First-principles data

Calculations on B2OTi2 in R-3m, rhombohedral with r2SCAN meta-GGA yield a volume per atom of 9.0 Å³/atom. With rev-vdW-DF2, we obtain for GeO8Pb7 in Cm, monoclinic (+2% (001) biaxial strain) a ΔE vs. the undeformed cell of 3.664 meV atom⁻¹ and a direction-averaged in-plane stress σip (positive for tension) of 1.691 GPa. Calculations on Ni2ScZr3 in Fmm2, orthorhombic with r2SCAN meta-GGA yield a volume per atom of 18.3 Å³/atom. With r²SCAN+D4, we obtain for BiBr3Li2Se in P3m1, trigonal a m*_DOS,e of 0.66 m_e, a smallest vertical gap to the next band up among states near the conduction band edge of 1.19 eV, a lightest principal electron mass of 0.26 m_e, a largest principal value of the conduction-band effective mass tensor of 14.06 m_e, an energy separation to the next conduction band at the CBM of 1.28 eV and a hole DOS mass of 6.53 m_e.